Compound  Symmetry  Theory  Total spin moment per formula unit [μB]
YCo3Ag3  P4/nmm  r²SCAN  5.42